DFT results

Task: estimate the PBE result for alpha-titanium aluminum carbide 312.
Answer: unit-cell volume 153.2 Å³, number of atoms in the cell 12 and volume per atom 12.77 Å³

Task: estimate the r2SCAN result for Tl2PaF7 (C2/c).
Answer: cell volume V 665.2 Å³ and number of formula units Z 4

Task: estimate the MACE-MPA-0 (machine-learned potential) result for CuAl5 (P-3m1).
Answer: conventional cell volume 186.7 Å³, number of formula units Z 2 and volume per atom 15.55 Å³

Task: estimate the BEEF-vdW result for L12 ErPt3.
Answer: unit-cell volume (Z = 1) 70.24 Å³

Task: estimate the PBEsol result for ZrCoNiZn (F-43m).
Answer: unit cell volume 214.4 Å³ and number of atoms in the cell 16

Q: What does r2SCAN give for BaAuAlGe2 (I4mm)?
A: The unit cell volume is 227.3 Å³ and the number of atoms in the cell is 10.

Task: estimate the r2SCAN+rVV10 result for PdSCl4 (C2/c).
Answer: volume of the unit cell 918.5 Å³ and number of formula units Z 4

Task: estimate the LDA result for Sc2Ge2S5 (P-3m1).
Answer: unit cell volume (9 atoms) 174.4 Å³

Task: estimate the r2SCAN+U result for FeIn4SbO10 (Pm).
Answer: volume of the unit cell (64 atoms) 777.0 Å³

Task: estimate the MACE-MPA-0 (machine-learned potential) result for barium aluminum niobate (Ba2AlNbO6) (P4/mmm).
Answer: cell volume V (10 atoms) 134.2 Å³

Task: estimate the r2SCAN result for CuHg2InSe4 (Cm).
Answer: cell volume 431.0 Å³ and number of formula units Z 2

Task: estimate the rev-vdW-DF2 result for Cs3RbPd2Te4 (C2).
Answer: unit cell volume (20 atoms) 766.3 Å³

Q: What does r2SCAN give for Ba3CaRu2O9 (P-3m1)?
A: The volume of the conventional unit cell is 209.7 Å³, the number of atoms in the cell is 15 and the volume per atom is 13.98 Å³.

Q: What does PET-OMat-S (machine-learned potential) give for CdSnSTe (R3m)?
A: The unit cell volume (hexagonal axes) is 1297 Å³ and the number of atoms in the cell is 48.

Task: estimate the r2SCAN result for MnFeCo (P4/nmm).
Answer: unit cell volume 72.66 Å³, number of formula units Z 2 and volume per atom 12.11 Å³

Task: estimate the r2SCAN result for MnAg2Au (I4/mmm).
Answer: unit cell volume (Z = 2) 135.1 Å³

Q: What does r2SCAN give for GaAlSb2 (Pmc21)?
A: The cell volume V (8 atoms) is 233.7 Å³.

Q: What does r2SCAN+U+rVV10 give for La2BiNiO6 (P-1)?
A: The conventional cell volume (Z = 2) is 278.0 Å³.

Q: What does r2SCAN give for Cd4SSe3 (Cmmm)?
A: The cell volume V is 358.7 Å³ and the number of atoms in the cell is 16.

Q: What does r2SCAN+rVV10 give for CsZnFeSe3 (Ama2)?
A: The conventional cell volume is 680.9 Å³ and the number of formula units Z is 4.

Task: estimate the r2SCAN+D3(BJ) result for ZrIrPtZn (I-4m2).
Answer: unit cell volume (8 atoms) 125.3 Å³ and volume per atom 15.66 Å³

Task: estimate the PBEsol result for In2Ga2STe3 (Cm).
Answer: unit cell volume 398.1 Å³ and number of formula units Z 2

Q: What does SevenNet-0 (machine-learned potential) give for CdPdO2 (Pmna)?
A: The cell volume is 117.0 Å³, the number of formula units Z is 2 and the volume per atom is 14.62 Å³.

Task: estimate the HSE06 result for NiAu2Si (I4/mmm).
Answer: volume of the conventional unit cell (8 atoms) 117.3 Å³ and volume per atom 14.66 Å³

Task: estimate the r2SCAN result for LaRuIrSi2 (I-4m2).
Answer: conventional cell volume (10 atoms) 177.6 Å³

Q: What does PET-MAD-S 1.6+D3(BJ) (machine-learned potential) give for ScPb2TaO6 (Amm2)?
A: The volume of the unit cell is 272.8 Å³ and the number of atoms in the cell is 20.

Q: What does HSE06 give for BeSnP2 (I-42d)?
A: The unit-cell volume is 315.2 Å³ and the number of formula units Z is 4.

Task: estimate the r2SCAN result for SrCaNiGa (R3m).
Answer: unit cell volume (hexagonal axes) 354.4 Å³ and number of atoms in the cell 12

Task: estimate the HSE06 result for Ta2TiMo9 (Immm).
Answer: cell volume (24 atoms) 378.5 Å³ and volume per atom 15.77 Å³

Task: estimate the PBEsol result for Mg3TiIr4 (P4/mmm).
Answer: cell volume 116.0 Å³, number of atoms in the cell 8 and volume per atom 14.50 Å³

Task: estimate the LDA result for anti-CdI2-type dititanium oxide.
Answer: volume of the conventional unit cell (3 atoms) 34.69 Å³

Q: What does PBE0 give for cubic niobium mononitride?
A: The volume of the conventional unit cell is 84.00 Å³, the number of formula units Z is 4 and the volume per atom is 10.50 Å³.